K2TlAs (Pbcm) was studied in r2SCAN+rVV10, where its V/N equals 32.2 Å³/atom.

Within r²SCAN, YBi2WO8 (Cmmm) is found to have a heat of formation of -2.07 eV atom⁻¹.

C12H20CuN12Na2O18 (P-1) was studied in r2SCAN+rVV10, where its C45 equals -9.1 GPa, its C46 equals 4.8 GPa and its C56 equals -5.8 GPa.

Within r²SCAN, ScO2 (C2/m) (temp. 600 K) is found to have a median free path ℓ of the phonons that carry heat of 10 nm, a κ-weighted median phonon speed of 4.4 km/s and a median τph (heat carriers) of 2.3 ps.